Calculated properties

According to r²SCAN with HSE06 band edges, Ta on Mg's site in MgTa2O6 in P42/mnm (remark: further charges may be stable) has a (+3/+2) charge transition level above the VBM of 3.58 eV and a (+3/+2) charge transition level below the CBM of 0.83 eV.

At the r²SCAN+rVV10 with HSE06 band edges level, P-3m1 SiTe2(0001) on Pnma CaZrO3(001) (remark: this method failed a lab check: a barrier's change between two metals on one substrate) shows an n-type Schottky barrier height of 3.64 eV and a p-type Schottky barrier height of 1.99 eV.

At the r2SCAN meta-GGA level, KRhHfS3 in P21/m shows a real part of the relative permittivity at 633 nm of 4.8 and an imaginary relative permittivity (2nk) at 633 nm of 2.7.

According to r2SCAN meta-GGA, tetragonal CaAgBiF6 in P42nm has an in-plane (ab) hole effective mass of 8.0 mₑ.